Calculated properties

Task: estimate the r²SCAN+rVV10 result for MnMg4Te5 in I-4.
Answer: frequency of the highest phonon mode 283 1/cm, highest zone-center longitudinal optical phonon frequency 282 1/cm, mean phonon frequency 153 1/cm, θ_D (from mean phonon frequency) 294 K, max. phononic bandgap width 61 1/cm and ZPE 28.5 meV per atom

Q: What does r²SCAN give for MnCa3N3 in Cmcm?
A: The frequency of the highest phonon mode is 795 1/cm, the highest zone-center longitudinal optical phonon frequency is 788 1/cm, the mean phonon frequency is 322 1/cm, the θ_D (from mean phonon frequency) is 619 K, the max. phononic bandgap width is 164 1/cm and the ZPE is 60.0 meV per atom.